First-principles data

- ZrCu4Zn5 (P4/mmm, #123): DFT-r2SCAN Zr-site V_zz 1.27 ×10²¹ V/m², η_Q(Zr) 0.00, absolute value of eQV_zz/h at the zirconium nucleus 5.40 MHz, highest-frequency Zr NQR line 1.62 MHz
- tetragonal scheelite LuNbO4 (112) surface, terminated by O over 2 O, from the bulk band edges: DFT-r2SCAN E_vac − E_CBM 3.6 eV
- VWSb4 (Cm): PET-OMAD-S (machine-learned potential) enthalpy of formation 0.0 eV/atom
- baddeleyite-type HfO2, Y–W defect pair (Y_{Hf}–W_{Hf}): DFT-HSE06 binding energy of the complex (isolated defects minus complex) for W_{Hf}^{+2} + Y_{Hf}^{-1} -> (W_{Hf}-Y_{Hf})^{+1} 0.61 eV, binding energy of the complex (isolated defects minus complex) for W_{Hf}^{+1} + Y_{Hf}^{-1} -> (W_{Hf}-Y_{Hf})^{0} 0.35 eV, binding energy of the complex (isolated defects minus complex) for W_{Hf}^{0} + Y_{Hf}^{-1} -> (W_{Hf}-Y_{Hf})^{-1} 0.10 eV, binding energy of the complex (isolated defects minus complex) for W_{Hf}^{-1} + Y_{Hf}^{-1} -> (W_{Hf}-Y_{Hf})^{-2} -0.15 eV
- MoGeO2 (R-3m), -2% uniaxial strain along [11-20]: SevenNet-0 (machine-learned potential) min. optical phonon freq. at Γ (imag. as negative) 67.76 1/cm
- EuIr2Ge2 (I4/mmm, #139): DFT-r2SCAN volume 18 A^3/atom
- bixbyite In2O3 (Ia-3, #206), H–C defect pair (H_{i}–C_{O}): PBE0 (remark: the host may rearrange around C_O–H_i(+5); C_O–H_i(+5) may not be converged) metastable (+6/+5) level relative to the valence band maximum 1.51 eV
- TaBe3 (R-3m, #166): DFT-r2SCAN bulk modulus B_0 170 GPa